Simulation summary

PET-OMat-S (machine-learned potential) run on MnPt9Sc2 (P4/mmm) finished: unit-cell volume = 188.9 Å³, number of formula units Z = 1
HSE06 run on HNaS (I4/m) finished: unit-cell volume = 430.3 Å³, number of atoms in the cell = 24, volume per atom = 17.93 Å³